Calculated properties

When HfCd2In (#123) is calculated with DFT (r2SCAN), the mean ε2 over 800–2500 nm (interband only, no Drude term) is 18.

When Zr3Rh2PtAl3 (P-62m) is calculated with DFT (r2SCAN), the mean ε2 over 800–2500 nm (interband only, no Drude term) is 26.